Hg3CrSe2F6 (No. 164) was studied in HSE, where its theoretical energy band gap equals 2.97 eV. Conduction electrons in HfGeO4 (No. 141) was studied in r2SCAN + spin-orbit coupling, where its peak τ-scaled power factor σS²/τ at 300 K equals 2.9 ×10¹⁰ W/(m K² s), its peak τ-scaled power factor σS²/τ at 600 K equals 7.8 ×10¹⁰ W/(m K² s) and its peak τ-scaled power factor σS²/τ at 900 K equals 14 ×10¹⁰ W/(m K² s). La2N2S (No. 15) was studied in r2SCAN + spin-orbit coupling, where its SOC-induced valence-band spin splitting equals 0.00 meV, its linear spin-splitting coefficient for holes equals 0.00 eV Å, its spin-splitting energy ΔE (CB) equals 0.00 meV and its spin-splitting strength α in the conduction band equals 0.00 eV Å. Within r2SCAN+U, YMnGaO5 (No. 55) is found to have a magnetic moment on the manganese atom of 2.60 μ_B. Within r²SCAN, K2Sc2As2O (No. 139) is found to have a VB1–VB2 splitting of 0.25 eV. Within r2SCAN+rVV10, K3NaCe3S8 (R-3m) is found to have a valence-band hole effective mass within the ab plane of 5.1 m0 and a hole eff. mass (c direction) of 8.7 m0. Within r²SCAN, YRuSb2 (P4/nmm) is found to have a closest Ru–Sb contact distance of 2.61 angstrom, a first-neighbor distance r(Sb–Sb) of 3.10 angstrom and a closest Y–Ru contact distance of 3.21 angstrom. CrTaO4 (No. 12) was studied in r2SCAN+U, where its b-axis hole effective mass equals 0.67 m0 and its effective mass of holes in the a direction equals 2.6 m0. Conduction electrons in LaScMoO6 (No. 149) was studied in r2SCAN + spin-orbit coupling, where its absolute Seebeck coefficient S(T = 900 K) at doping level N = 1e+18 cm⁻³ equals -823 uV/K, its absolute Seebeck coefficient S(T = 900 K) at doping level N = 1e+19 cm⁻³ equals -625 uV/K, its absolute Seebeck coefficient S(T = 900 K) at doping level N = 1e+20 cm⁻³ equals -427 uV/K and its absolute Seebeck coefficient S(T = 900 K) at doping level N = 1e+21 cm⁻³ equals -234 uV/K. Ba2Pd2Au (C2/m) was studied in r²SCAN, where its lightness (L*) equals 69, its color coordinate a* equals 1, its CIELAB b* equals -2 and its CIELAB chroma C* equals 2. ScPdAuAl (No. 216) was studied in r²SCAN, where its ε2^inter(0.5 eV) equals 75, its ε2^inter(0.75 eV) equals 39, its ε2^inter(1 eV) equals 37, its ε2^inter(1.25 eV) equals 26, its ε2^inter(1.5 eV) equals 13 and its ε2^inter(2 eV) equals 5.5. Within HSE06+D3, a 2D form of Sc2Se3 (180°-twisted bilayer with Se directly above non-interfacial Se) is found to have a theoretical minimum direct band gap of 2.908 eV. Y4CS3 (No. 65) was studied in r²SCAN, where its 11 component of the elastic stiffness tensor in Voigt notation equals 185 GPa, its 12 component of the elastic stiffness tensor in Voigt notation equals 40.6 GPa, its 13 component of the elastic stiffness tensor in Voigt notation equals 79.2 GPa, its 22 component of the elastic stiffness tensor in Voigt notation equals 228 GPa, its 23 component of the elastic stiffness tensor in Voigt notation equals 32.1 GPa and its 33 component of the elastic stiffness tensor in Voigt notation equals 199 GPa. Li27Cr4N16 (No. 217) (double counting: fixed, bands: r2scan, kelvin: 600) was studied in r2SCAN+DMFT at 600 K with a fixed double counting, where its share of the density of states projected onto magnetic ions at the poorer gap edge in dynamical mean-field theory (0 if there is no gap or a wide band sets it) equals 0.00 %. Within HSE, a disordered solid solution of AgGaSe1.25S0.75 (No. 122) is found to have a theoretical energy band gap of 1.67 eV. YCoSiN (No. 129) was studied in r²SCAN, where its N 2p orbital occupancy per atom equals 4.2 and its centre of gravity of the occupied N 2p states with respect to the Fermi energy equals -4.17 eV. Li2Mg2Ag5(021) (No. 2) was studied in r²SCAN, where its work function equals 3.98 eV. Lu2O3(110) on top of RuAl(110) was studied in r2SCAN+rVV10 (remark: an idealized interface; this method failed its lab check), where its relaxed-ion A/C of the interface equals 0.2 m²/F and its additional equivalent oxide thickness (EOT) including ionic relaxation equals 0.1 angstrom. ZnBeS2 (No. 122) was studied in r²SCAN, where its electron effective mass m* equals 0.41 m0. Ba2NiCuIn6 (No. 166) was studied in r²SCAN, where its real relative permittivity (n² − k²) at 633 nm equals -15 and its ε2 at 633 nm equals 24. C13H14ClN3O2 (No. 4) was studied in r2SCAN+rVV10, where its principal EFG component Vzz at the Cl site equals 34.9 ×10²¹ V/m², its Cl quadrupolar asymmetry parameter ηQ equals 0.11, its magnitude of the Cl quadrupole coupling constant equals 68.9 MHz and its highest nuclear quadrupole resonance frequency of chlorine equals 34.5 MHz. Within r2SCAN shifted to the HSE06 gap, Ba3Lu2IrO9 (No. 164) is found to have a refractive index perpendicular to the c axis at 589 nm of 3.17 and a RI at 589 nm (along c) of 3.01. Within r2SCAN+rVV10, C18H12CuS12 (P-1) is found to have a Cu 3d orbital occupancy per atom of 9.5, a centre of gravity of the occupied Cu 3d states with respect to the Fermi energy of -3.39 eV, a C 2p orbital occupancy per atom of 3.1, a H 1s orbital occupancy per atom of 0.7, a centre of gravity of the occupied H 1s states with respect to the Fermi energy of -6.31 eV and a S 3p orbital occupancy per atom of 4.0. MgZn2V3O8 (No. 12) was studied in r2SCAN+U, where its cell volume per atom equals 10.5 Å^3/atom. Within r²SCAN, Ca2Zn3In (No. 8) (remark: metallic, and in good metals electrons carry most of the heat) is found to have a K/μ of 1.63, a compressional wave velocity of 4.29 km/s, a transverse speed of sound of 2.49 km/s, a Debye velocity of 2.77 km/s, a characteristic Debye temperature Θ of 293 K and a κph,min of 0.65 W/(m K). Within r2SCAN+rVV10, KNbOBr2Cl2 (No. 5) is found to have a b-axis hole effective mass of 1.5 m0, a m*h (14° off [101]) of 3.7 m0 and a m*h (18° off [10−1]) of 4.4 m0. NiAs-type NbS (P63/mmc) was studied in GGA-PBEsol, where its mean density of states in a window of roughly ±0.4 eV centred on EF equals 0.608 states/eV per atom. Ba3Ga2Si4 (C2/m) was studied in r²SCAN, where its 11 component of the elastic stiffness tensor in Voigt notation equals 106 GPa, its 12 component of the elastic stiffness tensor in Voigt notation equals 28.7 GPa, its 13 component of the elastic stiffness tensor in Voigt notation equals 25.0 GPa, its 22 component of the elastic stiffness tensor in Voigt notation equals 107 GPa, its 23 component of the elastic stiffness tensor in Voigt notation equals 29.5 GPa and its 33 component of the elastic stiffness tensor in Voigt notation equals 115 GPa. Ba2FeSbO6 (No. 225) was studied in r2SCAN+U, where its Sb 5p orbital occupancy per atom equals 1.1, its Sb 5p-band center vs. VBM (occupied states) equals -4.53 eV, its O 2p orbital occupancy per atom equals 5.2 and its O 2p-band center vs. VBM (occupied states) equals -1.93 eV. P4/mmm NbRu(101) on I-42m Cu2HgSiTe4(001) was studied in r2SCAN+rVV10 with HSE06 band edges (remark: this method failed a lab check: a barrier's change between two metals on one substrate), where its n-SBH equals 0.46 eV and its p-SBH equals 0.23 eV. Sc6As3Se2S (No. 12) was studied in r²SCAN, where its hyperbolic bandwidth equals 0.00 eV and its average interband ε₂ between 800 and 2500 nm equals 2.9. LaRhTeO6 (No. 149) (temperature: 300) was studied in Boltzmann equation in PET-MAD, on a structure that the potential relaxed and DFT didn't, where its ratio of coherences' conductivity κC to total lattice thermal conductivity at 300 K (Boltzmann equation, machine-learned force field) equals 2.69 %, its 4ph share of the total scattering rate of heat-carrying phonons at 300 K (phonon BTE with an ML potential) equals 6.1 %, its mean free path above which phonons carry half of the heat at 300 K (Boltzmann transport, machine-learned potential) equals 23.5 nm, its lattice thermal conductivity κa at 300 K (Boltzmann transport, ML potential) equals 6.51 W/(m K), its κL along b at 300 K (BTE, MLIP) equals 6.51 W/(m K) and its κph ∥ c (300 K, BTE, ML potential) equals 4.76 W/(m K).